Simulation summary

[r2SCAN+rVV10] Nb3B4(001) [Immm] on a TaRuSb(110) [F-43m] substrate (remark: this method failed a lab check: work of separation): work of separation (WoS) = 3.87 J m⁻²
[DFT-r2SCAN] BAs in F-43m, Hf migration by the interstitial mechanism, zinc-blende, charge +2: E_mig for 3D diffusion = 2.40 eV